Simulation summary

Q: What does DFT-r2SCAN give for triclinic Ba2PbO3 (P-1, No. 2)?
A: The vibrational free energy (50 K) is 36 meV/atom, the vibrational free energy (100 K) is 31 meV/atom, the vibrational free energy (200 K) is 11 meV/atom, the vibrational free energy (298 K) is -20 meV/atom, the vibrational free energy (600 K) is -155 meV/atom and the vibrational free energy (1000 K) is -392 meV/atom.